Simulation summary

Within r2SCAN, CrUTiO₆ in P312, no. 149 is found to have a formation energy of -3.17 eV per atom.